{"compound": "a-B0.8Ge0.2O1.6/4H-SiC", "method": "r2SCAN with hybrid band edges", "remark": "a learned potential made the glass", "valence band offset (barrier for holes) [eV]": 3.581}
{"compound": "a-HfO2 with a largely disordered La3Cr metal gate, with 7 O/nm² at the interface", "method": "r2SCAN with HSE06 band edges", "remark": "a learned potential made the glass; doubtful", "p-type SBH [eV]": 4.582}
{"compound": "PtZn on amorphous ZrO2", "method": "r2SCAN with HSE06 band edges", "remark": "a learned potential made the glass; doubtful", "p-type SBH [eV]": 3.528}
{"compound": "a-HfO2 with a Co3Hf metal gate", "method": "r2SCAN with HSE06 band edges", "remark": "a learned potential made the glass; doubtful", "p-type SBH [eV]": 4.054}